Computed values

* orthorhombic SrZnF4 in Cmc21, #36: r²SCAN band center of the strongest IR absorption 227 cm^-1, infrared intensity IIR of the strongest IR-active phonon 292 km/mol, sum of IR intensities 1309 km/mol, highest LO frequency of the IR-active modes 506 cm^-1
* monoclinic CaInF5 in C2/c, #15: r²SCAN+SOC valence-band spin splitting 0.00 meV, k-linear spin-splitting coefficient of the valence band 0.00 eV Å, conduction band spin-splitting energy 0.00 meV, spin-splitting parameter α of the conduction band 0.00 eV Å
* monoclinic Cu2Ga2Se3S in C2, #5, vacancy on the copper sublattice: r²SCAN with HSE06 band edges acceptor ionization energy (0/-) 0.05 eV, transition level ε(0/-) measured down from the CBM 1.49 eV
* tetragonal Cs2TlSn2Br7 in I4/mmm, #139: r²SCAN+rVV10 VBM-referenced center of mass of the occupied Sn 5s partial DOS -6.03 eV, number of electrons in occupied 5p states per Sn atom 1.6, number of electrons in occupied 4p states per Br atom 5.5, VBM-referenced center of mass of the occupied Br 4p partial DOS -3.41 eV
* Pb7Zr3O20 in Cmmm: r²SCAN E_form -1.75 eV atom⁻¹
* ilmenite-type ZnSiO3 in R-3, #148, magnesium-for-silicon substitution, 1 in 14: GGA-PBEsol computed width of the largest electronic gap close to EF 3.698 eV, computed ε(lowest unoccupied) − ε(highest occupied) 0.000 eV
* PbGa2O5 in P21/c: an optimally tuned hybrid with spin-orbit coupling computed band gap 2.83 eV
* hexagonal CdS in P63mc, #186, vacancy on the cadmium sublattice, site 2b at 1/3 2/3 0.83: r²SCAN+rVV10 with HSE06 band edges (remark: further charges may be stable) transition level ε(-/2-) measured from the VBM 1.20 eV, transition level ε(-/2-) measured down from the CBM 0.97 eV
* monoclinic Rb2Tl2PdO6 in C2/m, #12, at 300 K: r²SCAN lattice thermal conductivity κL of an individual 100 nm crystallite along the a axis 2.6 W m⁻¹ K⁻¹, grain-interior phonon thermal conductivity parallel to b at 100 nm grain size 2.3 W m⁻¹ K⁻¹, lattice thermal conductivity κL of an individual 100 nm crystallite along the c axis 1.4 W m⁻¹ K⁻¹
* NZP-type BaZr4(PO4)6, thulium-for-barium substitution, in the growth that favours it most: r²SCAN with HSE06 band edges defect formation energy ΔHD,q (q = +1, EF = EV) -1.58 eV, defect formation energy ΔHD,q (q = 0, EF = EV) 3.79 eV, defect formation energy ΔHD,q (q = -1, EF = EV) 9.71 eV
* rhombohedral H3SBr in R3m, #160, neutral vacancy on the sulfur sublattice, 35-atom cell, from the pure elements: DFT-LDA (remark: doubtful: it includes the strain energy of another functional's geometry) defect formation energy 1.56 eV
* CrNi5Rh2 in I4/mmm: r²SCAN+SOC orbital moment of Rh for a-axis magnetisation 0.050 μ_B